Computed values

With r2SCAN meta-GGA, we obtain for orthorhombic Mg5MnRh6 (Cmmm, No. 65) a largest atomic moment of 3.70 μB, a magnetisation of 0.00 T, a size of the spin polarisation at Fermi level of 0.00 % and a lead of parallel spins over the best other order of -75 meV per magnetic atom.
Calculations on orthorhombic Pd2Tl (Pnma, No. 62) with r²SCAN, Reuss's bound at 300 K yield a Reuss bulk modulus at 300 K by r2SCAN of 117.0 GPa.